Task: estimate the r²SCAN with spin–orbit coupling result for Sr2BiFeO6 [Fm-3m].
Answer: orbital moments (spins along a, Fe) 0.013 μB